First-principles data

Task: estimate the r2SCAN result for amorphous Zr–Zn–Co alloy (55 at.% Zr, 40 at.% Zn and 5 at.% Co) (remark: a learned potential made the glass; this method failed its lab check).
Answer: vibrational thermal conductivity at 300 K 0.63 W/(m K)

Q: What does r2SCAN give for amorphous Fe–W–B alloy (62 at.% Fe, 5 at.% W and 33 at.% B) (remark: a learned potential made the glass; this method failed its lab check)?
A: The vibrational thermal conductivity at 300 K is 0.75 W/(m K).

Task: estimate the r2SCAN result for amorphous Co–Al–B alloy (60 at.% Co, 11 at.% Al and 29 at.% B) (remark: a learned potential made the glass; this method failed its lab check).
Answer: vibrational thermal conductivity at 300 K 0.86 W/(m K)

Q: What does r2SCAN give for amorphous Co–Fe–Zr–B alloy (57 at.% Co, 28 at.% Fe, 7 at.% Zr and 8 at.% B) (remark: a learned potential made the glass; this method failed its lab check)?
A: The vibrational thermal conductivity at 300 K is 0.89 W/(m K).